First-principles data

Formula & Symmetry & Theory & Remark & Result \\
\hline
La$_{0.9}$Al$_{0.1}$O$_{1.5}$ glass & - & r2SCAN+rVV10 & a learned potential made the glass & harmonic lattice specific heat C$_{V}$ at 100 K 0.179 kJ/(kg K); harmonic lattice specific heat C$_{V}$ at 150 K 0.249 kJ/(kg K); harmonic lattice specific heat C$_{V}$ at 200 K 0.296 kJ/(kg K); harmonic lattice specific heat C$_{V}$ at 250 K 0.326 kJ/(kg K); harmonic lattice specific heat C$_{V}$ at 300 K 0.347 kJ/(kg K); harmonic lattice specific heat C$_{V}$ at 400 K 0.371 kJ/(kg K) \\
tetragonal V$_{2}$CoRh & P4/mmm, tetragonal & r²SCAN & - & maximum sphere-projected spin moment 1.18 Bohr magnetons \\